| Compound | Symmetry | Functional | Remark | Result |
|---|---|---|---|---|
| zinc blende ZnTe | - | PET-MAD-S 1.6 (machine-learned potential) | - | unit cell volume (8 atoms) 228.3 Å³ |
| Y₃RuZn₂ | P4/mmm | TPSS | - | volume of the unit cell (6 atoms) 127.3 Å³ |
| MgNbCo₄Ga₂ | P4/mmm | r²SCAN | - | unit cell volume 100.2 Å³; number of formula units Z 1 |
| In₂PAs | Fdd2 | MACE-MPA-0+D3(BJ) (machine-learned potential) | - | volume of the conventional unit cell 869.6 Å³; number of atoms in the cell 32; volume per atom 27.18 Å³ |
| Mn₃GaO₆ | Ia3̄ | r²SCAN | - | cell volume (80 atoms) 822.4 Å³ |
| CaH4CdO4 | P2/m | SevenNet-0+D3(BJ) (machine-learned potential) | - | cell volume V (Z = 1) 103.2 Å³ |
| Ag₅Cu | P3̄m1 | SevenNet-0 (machine-learned potential) | - | conventional cell volume (6 atoms) 103.1 Å³; volume per atom 17.18 Å³ |
| CoNi₄Si₁₀ | R3̄m | GFN1-xTB (tight binding) | - | unit cell volume (hexagonal axes, 45 atoms) 658.8 Å³ |
| AgAu₂Ga | F4̄3m | GGA-PBEsol | - | unit cell volume 267.5 Å³; number of atoms in the cell 16 |
| CoNbO3 | R-3 | PET-OMat-S (machine-learned potential) | not the ground state | volume of the conventional unit cell (hexagonal axes) 347.0 Å³; number of atoms in the cell 30; volume per atom 11.57 Å³ |
| Co₂PdAl₄ | I4/mmm | r²SCAN | - | cell volume 195.2 Å³; number of formula units Z 2 |
| NiAl6 | P-1 | r²SCAN | - | conventional cell volume 106.1 Å³; number of formula units Z 1 |